First-principles data

Formula & Space group & Theory & Result \\
\hline
Mg4Ir7Sb6 & Im-3m & r²SCAN & C11 265 GPa; C12 97.0 GPa; C44 68.1 GPa \\
Rb₂PtF₆ & P3̄m1, #164 & r²SCAN & rms atomic displacement of rubidium per Cartesian direction at 0 K 0.051 angstrom; rms atomic displacement of platinum per Cartesian direction at 0 K 0.034 angstrom; rms atomic displacement of fluorine per Cartesian direction at 0 K 0.069 angstrom \\
C₁₁H₁₁F₃N₂O₃S & P1̄, #2 & r2SCAN + SOC & VB spin splitting 0.00 meV; valence-band linear Rashba/Dresselhaus spin-splitting coefficient 0.00 eV Å; spin-orbit-induced spin splitting in the conduction band 0.00 meV; linear spin-splitting coefficient of the conduction band 0.00 eV Å \\
Ba2CoCuN & P4/mmm & r²SCAN & electric field gradient V_zz at N -2.55 ×10²¹ V/m²; asymmetry parameter η of the N EFG tensor 0.00; magnitude of the N quadrupole coupling constant 1.26 MHz; highest pure quadrupole resonance frequency of nitrogen 0.946 MHz \\